With DFT-HSE06, we obtain for tetragonal PdAuCa2 (P4/mmm) an atomic volume of 23.3 Å³ per atom.
Calculations on tetragonal Bi2Ni4Ti3Sb2 (I-42m) with DFT-r2SCAN yield a maximum phonon wavenumber of 290 cm-1, a highest zone-center longitudinal optical phonon frequency of 290 cm-1, a DOS-weighted average phonon frequency ω_av of 184 cm-1, a first-moment Debye temperature of 353 K, a widest phononic band gap of 15 cm-1 and a zero-point vibrational energy (ZPVE) of 34.2 meV/atom.
With r2SCAN+rVV10, we obtain for amorphous Al61Mg31Si8 oxide (remark: a learned potential made the glass) a ρ of 3.04 g/cm³.
Calculations on the CuPd(110)/VC(001) (rock salt structure) interface with r2SCAN+rVV10 yield a reversible work per unit area to separate the interface into two free surfaces of 2.73 J/m², a work of adhesion (capped at twice the metal surface energy) of 2.73 J/m², a contact angle (CA) of 66 degrees and a metal–substrate distance of 2.04 Å.
Calculations on K on Si's site in 4H-SiC (P63mc) (site 2a at 0 0 0) with r2SCAN with HSE06 band edges yield an emission FWHM at room temperature for electron capture in charge state +1 of 0.33 eV.
Calculations on WRu2 (C2/m) with DFT-r2SCAN yield an electric field gradient V_zz at W of -2.84 ×10²¹ V/m² and an EFG asymmetry parameter η at the W site of 0.01.
With DFT-r2SCAN, we obtain for non-crystalline Co78B9P13 (remark: a learned potential made the glass) a ρ of 8.115 g/cm³, a CN_avg of 11.88, an average bond length of 2.441 Å and a formation energy relative to the pure elements of -0.044 eV/atom.
With r2SCAN+rVV10, we obtain for orthorhombic Zn2CdMg2Se5 (Imm2) a LTC in the direction of easiest heat flow at room temperature from the phonon Boltzmann equation at the r2SCAN level of 7.97 W/m-K.
Calculations on the Li_Zn defect in monoclinic zinc pyroarsenate (C2/c) (8f site at (0.18, 0.31, 0.71)) with DD-RSH-CAM (remark: further charges may be stable) yield a charge-state transition level (0/1−) referenced to the VBM of 2.46 eV and a charge-state transition level (0/1−) under the CBM of 3.95 eV.
Calculations on LiInP2O7 (P21) (at 600 K) with DFT-r2SCAN yield a lattice thermal conductivity of 1.6 W/m-K, a lattice contribution to thermal conductivity in the isotopically pure limit of 1.6 W/m-K, a lattice thermal conductivity at a grain size of 100 nm of 1.4 W/m-K, a lattice thermal diffusivity α_L of 0.56 mm²/s, a constant-volume heat capacity of 2.82 MJ/(m³ K) and an anharmonic linewidth/frequency (heat-capacity-weighted, %) of 6.3.
Calculations on monoclinic yttrium oxide nitrate hydroxide (P21) with DFT-r2SCAN yield a mean atoms-in-molecules (AIM) charge on N of 0.90 e, a mean atoms-in-molecules (AIM) charge on H of 0.59 e, a mean atoms-in-molecules (AIM) charge on Y of 2.29 e and a mean atoms-in-molecules (AIM) charge on O of -1.18 e.
Calculations on tetragonal Al2RhCo (P4/mmm) with DFT-r2SCAN yield a plasma energy of 4.57 eV, a √⟨v_F²⟩ of 7.57 ×10⁵ m/s, a ρ_0 × λ of 18.9 ×10⁻¹⁶ Ω m², a smallest principal plasma frequency of 4.08 eV, a largest principal value of ω_p of 4.80 eV and a resistivity scaling figure of merit ρλ for the best axis of 17.0 ×10⁻¹⁶ Ω m².
Calculations on ZnScNpO6 (P-31c) with r2SCAN shifted to the HSE06 gap yield a calculated absorption onset relative to the band gap of 0.07 eV, a direct-transition absorption onset at α = 10 × 10⁴ cm⁻¹ of 3.68 eV, a 589 nm absorption coefficient due to k-conserving transitions of 0.00 per μm and a limiting efficiency of a 0.5-micrometre-thick solar cell based on the direct absorption spectrum of 7.1 %.
With DFT-PBEsol, we obtain for SrCaAg2Cu2Si4 (C222) a D(E) averaged from about 0.4 eV below to about 0.4 eV above E_F of 0.320 states/eV per atom, an isotropic shear modulus μ (Hill approximation) of 49.37 GPa, a Hill Young's modulus E_H of 125.7 GPa, a highest Gamma-point phonon wavenumber of the calculated cell of 412.5 cm-1, an excess enthalpy over a mechanical mixture of I-4m2 SrAgCuSi2 and I-4m2 CaAgCuSi2 of 3.810 meV/atom and a ν_H of 0.273.
Calculations on trigonal Al2GaInP4 (P3m1) with DFT-PBEsol yield a calculated direct gap E_g,dir of 1.070 eV.
Calculations on MoPt2-type VPt2 (Immm) (-2.25% biaxial strain in the (010) plane, other dimensions held) with PET-OMAD-S (machine-learned potential) yield a minimum optical phonon frequency ω_min at the Γ point (imaginary modes negative) of 119.2 cm-1.
Calculations on beta-silver vanadium trioxide (C2/m) with r2SCAN shifted to the HSE06 gap yield a refractive index n (λ → ∞) of 2.31, an electronic part of the relative permittivity (ε_el) of 5.32, a RI at 589 nm of 2.43, a double refraction at long wavelengths of 0.164, a birefringence at 589 nm of 0.206 and an Abbe coefficient of 13.
With DFT-r2SCAN, we obtain for tetragonal Sn2Fe4NbTi (P4/mmm) a B_0 of 140 GPa.
With DFT-r2SCAN, we obtain for Y4CoGa (C2/c) a stiffness coefficient c44 of 28.1 GPa, a stiffness coefficient c55 of 18.0 GPa, a stiffness coefficient c66 of 5.5 GPa, a stiffness coefficient c15 of 13.6 GPa, a stiffness coefficient c25 of 2.7 GPa and a stiffness coefficient c35 of -4.7 GPa.
Calculations on the (100) orthorhombic Bi2Cs2O5 surface (Imma) with DFT-r2SCAN yield a work function φ of 4.86 eV.
With DFT-r2SCAN, we obtain for monoclinic UCs5O6 (C2/m) a formation energy of -2.15 eV/atom.
With HSE06+D3(BJ), we obtain for monoclinic GaInAt6 (C2) a minimum optical phonon frequency ω_min at the Γ point (imaginary modes negative) of 31.60 cm-1.
Calculations on tetragonal HgZn2BeTe4 (P-42m) with PET-OMat-S (machine-learned potential) yield a B_0 of 44 GPa.
Calculations on CoNiAg4 (P4/mmm) (on the lattice of CoNiCu4) with DFT-r2SCAN yield a D(E) averaged from about 0.2 eV below to about 0.2 eV above E_F of 0.401 states/eV per atom, a spin polarization near E_F of -24.66 % and a highest spin moment of any atom of 1.687 μB.